crystal; symmetry; method; remark; total spin moment [μB per formula unit]
MoTl2LiF6; No. 225; r²SCAN+U; the magnetic order is undecided; 3.0
PtK3O4; No. 139; DFT (r2SCAN); -; 0.00